| compound | space group | method | result |
|---|---|---|---|
| HfTaAg | P4/nmm, No. 129 | r2SCAN+SOC | volume of the conventional unit cell (6 atoms) 112.8 Å³ |
| In3PAsSb | Imm2, No. 44 | GGA-PBEsol | conventional cell volume (Z = 2) 350.8 Å³; volume per atom 29.23 Å³ |
| WMoN2 | Cc | GGA-PBE | volume of the conventional unit cell 327.0 Å³; number of formula units Z 8 |
| HfNi2P2 | I4/mmm, No. 139 | HSEsol | unit cell volume (10 atoms) 123.5 Å³ |
| Ti5Cr3C2N2 | C2, No. 5 | PET-OMat-S (machine-learned potential) | conventional cell volume 286.6 Å³; number of formula units Z 2 |
| purple plague (AuAl2) | Fm-3m, No. 225 | GGA-PBEsol | unit-cell volume 217.3 Å³; number of atoms in the cell 12 |
| B1 aluminum nitride | - | LDA | volume of the unit cell 64.88 Å³; number of formula units Z 4 |
| Ho8NiCu8Pb7 | Fmm2, No. 42 | r²SCAN | cell volume 2061 Å³; number of formula units Z 4 |
| ZrMoO4 | I41md | r²SCAN | unit cell volume (Z = 4) 291.4 Å³ |
| VO2 | Pbcn | PET-OMat-S (machine-learned potential) | volume of the conventional unit cell (Z = 4) 122.7 Å³; volume per atom 10.23 Å³ |
| CaIn3 | Pm-3m, No. 221 | r²SCAN | conventional cell volume 102.8 Å³; number of formula units Z 1 |
| Ac4Pd2ThTe8 | I-4, No. 82 | r2SCAN+rVV10 | volume of the unit cell (30 atoms) 995.7 Å³; volume per atom 33.19 Å³ |